DFT results

r²SCAN run on Ca2MnS3 (Pnma) finished: formation energy from the elements = -1.9 eV atom⁻¹
WC run on LiCu2BiS4 (I-42m) finished: formation energy from the elements = -0.4 eV atom⁻¹
GGA-PBEsol run on AgAuZrHf (P4mm, #99) finished: formation energy from the elements = -0.4 eV atom⁻¹
PET-OMAD-S (machine-learned potential) run on Al3Ga2In2N7 (Cm, #8) finished: formation energy from the elements = -0.8 eV atom⁻¹